crystal & space group & theory & result \\
\hline
TaCu2Al & P4/mmm & PET-OMAD-S (machine-learned potential) & unit cell volume 54.33 Å³; number of atoms in the cell 4; volume per atom 13.58 Å³ \\
BaPb2(PF6)F5 & Cmmm & r²SCAN+rVV10 & unit cell volume (Z = 2) 426.9 Å³ \\
Mg5Se3Te2 & Imm2 & r²SCAN & unit cell volume 581.3 Å³; number of atoms in the cell 20; volume per atom 29.07 Å³ \\
La2Ag4TlCd & P4/mmm & MACE-MPA-0 (machine-learned potential) & unit-cell volume (Z = 1) 196.5 Å³; volume per atom 24.56 Å³ \\